First-principles data

With band alignment (HSE06, as a correction to r²SCAN), we obtain for La₂WO₆(102) in P2₁2₁2₁, No. 19 (against: GaAs) (remark: about 0.5 eV more on a face of like energy) an E_v(GaAs) − E_v at the HSE06 level of 1.62 eV.